Computed values

Q: What does HSE06 give for Li3AgGe2O6 (P21)?
A: The mean distance from Ag to its 2 nearest neighbours is 2.305 Å and the mean distance from Li to its 2 nearest neighbours is 2.011 Å.

Q: What does r²SCAN give for NiCuSn2 (P-3m1)?
A: The states at the Fermi level per eV per atom of its element (Ni 3d) is 0.44, the states at the Fermi level per eV per atom of its element (Cu 3d) is 0.11, the states at the Fermi level per eV per atom of its element (Sn 5s) is 0.055 and the states at the Fermi level per eV per atom of its element (Sn 5p) is 0.36.